Task: estimate the DFT (r2SCAN) result for orthorhombic gadolinium osmium boride (GdOsB2) [Pnma, No. 62].
Answer: stiffness matrix element C11 356 GPa, stiffness matrix element C12 94.9 GPa, stiffness matrix element C13 137 GPa, stiffness matrix element C22 412 GPa, stiffness matrix element C23 146 GPa and stiffness matrix element C33 368 GPa

Task: estimate the DFT (r2SCAN) result for orthorhombic Ti3Ir intermetallic [Immm, No. 71].
Answer: L* (CIELAB colour) 81, colour parameter a* 0.00, CIELAB b* (+ yellow, − blue) 7 and chroma C* 7

Task: estimate the r2SCAN+rVV10 result for monoclinic zirconium niobium telluride (Zr2NbTe6) [C2/m, No. 12].
Answer: calculated energy band gap of an isolated layer 0.00 eV

Task: estimate the r2SCAN+rVV10 result for RaAs3 [C2/m].
Answer: per-atom electron population of the occupied As(4s) states 1.7, occupied As 4s band center relative to the Fermi level -11.30 eV, per-atom electron population of the occupied As(4p) states 3.7 and occupied As 4p band center relative to the Fermi level -3.48 eV